RbCo2As2 (space group I4/mmm) by DFT-r2SCAN => field gradient Vzz (Rb) -4.84 ×10²¹ V/m², field gradient's asymmetry (Rb) 0.00, quadrupole coupling size (Rb) 15.6 MHz, highest NQR line (Rb) 7.80 MHz, field gradient Vzz (Co) -1.31 ×10²¹ V/m², field gradient's asymmetry (Co) 0.00
Ba3PaF10 (space group Cmcm) by DFT-r2SCAN => sizes of spin moments (with spin-orbit coupling, Pa) 0.74 μB, net spin moment (with spin-orbit coupling) 0.94 μB per formula unit
La2Ir4Ga3Sn (space group P-4m2), 193Ir Mössbauer spectroscopy by DFT-r2SCAN => mean isomer shift against Ir metal 0.40 mm/s
Ba2MgBi2 (space group Ibam) by r2SCAN+SOC (remark: The undoped crystal's own electrons and holes change the coefficient by 10 μV/K or more up to 10¹⁸ per cm³ at 600 K and up to 10¹⁹ at 900 K, and the second set's often at heavier doping and lower temperature too. Those values hang on the gap, and on giving electrons and holes the same relaxation time. r2SCAN usually makes a gap too narrow. HSE06 gives these bands a gap of 0.51 eV) => undoped conductivity over relaxation time (300 K) 0.00050 ×10¹⁸ per Ω m s, undoped conductivity over relaxation time (600 K) 0.080 ×10¹⁸ per Ω m s, undoped conductivity over relaxation time (900 K) 0.60 ×10¹⁸ per Ω m s
Zr3Ti3NiAs2 (space group P-62m) by DFT-r2SCAN => net magnetic moment 0.00 μB per atom
CaBi2HfO6 (space group R3), chromium-on-hafnium substitution by DFT-HSE06 (remark: further charges may be stable) => transition level above valence band (-1/-4) 3.53 eV, transition level below conduction band (-1/-4) 0.75 eV
Ti2SnO5 (space group I4mm) by r2SCAN+rVV10 => net magnetic moment 0.00 μB per atom
ScInSe2 (space group R3m) by r2SCAN+rVV10 (remark: has imaginary modes) => most imaginary phonon frequency -10 cm-1